Calculated properties

Crystal; Space group; Case; Functional; Remark; Result; experiment
RbGeVBr₆; #149; -; r2SCAN+U+rVV10; -; net magnetic moment 0.22 μB/atom; -
Ac3Cu2AlO9; P-3m1; -; DFT (r2SCAN); -; "field gradient Vzz (Cu) 0.23 ×10²¹ V/m²; field gradient's asymmetry (Cu) 0.00; quadrupole coupling size (Cu) 1.25 MHz; highest NQR line (Cu) 0.625 MHz; field gradient Vzz (Al) 0.105 ×10²¹ V/m²; field gradient's asymmetry (Al) 0.00"; -
Ca₂InAlS₅; #36; -; DFT (r2SCAN); -; "elastic constant (C11) 131 GPa; elastic constant (C12) 33.9 GPa; elastic constant (C13) 21.4 GPa; elastic constant (C22) 67.1 GPa; elastic constant (C23) 45.5 GPa; elastic constant (C33) 55.9 GPa"; -
Rb₂K₂OI₂; #139; K-site Ho; r2SCAN+rVV10 with HSE06 band edges; further charges may be stable; "zero phonon line (hole capture at charge +1) 1.48 eV; relaxation energy (hole capture at charge +1) 0.68 eV; mean phonon energy (hole capture at charge +1) 26 meV; lower bound on the Huang Rhys factor (hole capture at charge +1) 26.2; classical barrier to nonradiative capture (hole capture at charge +1) 0.24 eV; emission peak if radiative (hole capture at charge +1) 0.80 eV"; -
Pb₂TmSbO₆; #148; 121Sb Mössbauer spectrum; DFT (r2SCAN); -; isomer shift against InSb (Sb) 8.42 mm/s; -
SrS₃O₉; #5; -; hybrid DFT (HSE06); -; calculated band gap 4.27 eV; -
RbBeInBr4; P21/m; -; r2SCAN+rVV10; -; formation energy -1.30 eV/atom; -
cobalt(III) phosphate; #82; -; r2SCAN+U shifted to the HSE06 gap; -; "refractive index at 589 nm (across c) 1.82; refractive index at 589 nm (along c) 1.86"; -
Sc₄NbN₅; #71; -; DFT (r2SCAN); -; "states at the Fermi level per eV per atom of its element (Sc 3d) 0.12; states at the Fermi level per eV per atom of its element (Nb 4d) 0.95; states at the Fermi level per eV per atom of its element (N 2p) 0.077"; -
Co₃Ni; #194; -; DFT (r2SCAN); -; "shear modulus 115 GPa; Young's modulus 294 GPa; Poisson ratio 0.28; density 9.22 g/cm³; hydrostatic bulk modulus 228 GPa; universal anisotropy index 0.17"; -
MoFe₂P₁₂; #60; interstitial H atom, Δμ at the growth limit of lowest defect ΔH_f; r2SCAN with HSE06 band edges; -; "formation energy with Fermi level at valence band top (charge +1) 0.98 eV; formation energy with Fermi level at valence band top (charge 0) 1.60 eV"; -
rhombohedral Bi2Se3; R-3m; interstitial Se; r2SCAN+rVV10 with HSE06 band edges; -; "transition level above valence band (+2/0) 0.20 eV; transition level below conduction band (+2/0) 0.62 eV"; -
Ag₂Mn₂InS₆; #12; -; DFT (r2SCAN); -; "field gradient Vzz (Ag) -0.87 ×10²¹ V/m²; field gradient's asymmetry (Ag) 0.87; field gradient Vzz (Mn) -0.34 ×10²¹ V/m²; field gradient's asymmetry (Mn) 0.76; quadrupole coupling size (Mn) 2.71 MHz; highest NQR line (Mn) 0.746 MHz"; -
TiCo₄Si₂; #136; -; DFT (r2SCAN); -; "log moment slope with log volume 1.55; hydrostatic bulk modulus 185 GPa"; -
BaNb₂N₄; #9; -; DFT (r2SCAN); -; "hole mass (along c) 1.9 m_e; hole mass (normal to the bc plane) 5.8 m_e; hole mass (along b) 6.5 m_e"; -
ferrous pyrophosphate; #14; -; r2SCAN+U; -; "largest spin moment within a sphere 3.44 μB; best other order less best altermagnet -3.6 meV per magnetic atom"; -
Sb3AsN12; R3m; -; hybrid DFT (HSE06); -; calculated band gap 1.18 eV; -
Rb₂AgTaS₄; #70; -; r2SCAN+rVV10; -; band centre from the valence band top (filled shells, S 3p) -2.02 eV; -
MoGeO2; C2/m; -3% biaxial strain in the (010) plane, other dimensions held; hybrid DFT (HSE06); -; lowest optical phonon at the zone centre (negative if imaginary) 70.95 cm⁻¹; -
orthorhombic tungsten monoboride; -; -; DFT (r2SCAN); -; "density 15.63 g/cm³; energy above competing phases 14 meV/atom; cohesive energy 7.44 eV/atom; states at Fermi level 0.38 per eV per atom"; "density = 16 g/cm³ (β); WB (tetragonal, I41/amd): cohesive energy = 7.73 eV per atom (atomization energy from thermochemical data at 298 K)"
CaSnRuO₆; #163; -; DFT (r2SCAN); -; "mean field temperature 278 K; Curie Weiss temperature 278 K; magnon bandwidth 106 meV"; -
Co₅MnSe₈; #216; -; DFT (r2SCAN); -; "Curie temperature 281 K; magnon bandwidth 48 meV"; -
Ba₂ZrO₄(110) on top of CuInSe₂(101); -; -; r2SCAN+rVV10; -; "work of separation 1.10 J/m²; shortest distance across 2.08 Å; interface dipole -1.13 eV"; -
AgHg₂InTe₄; #121; temperature: 300; hybrid DFT (HSE06); k-mesh untested; "lattice thermal conductivity in its best direction at 300 K by the Boltzmann equation in HSE06 1.35 W/(m K); mean lattice thermal conductivity with one isotope of each element at 300 K by the Boltzmann equation in HSE06 1.32 W/(m K); lattice thermal conductivity along a at 300 K by the Boltzmann equation in HSE06 1.35 W/(m K); lattice thermal conductivity along b at 300 K by the Boltzmann equation in HSE06 1.35 W/(m K); lattice thermal conductivity along c at 300 K by the Boltzmann equation in HSE06 1.24 W/(m K)"; -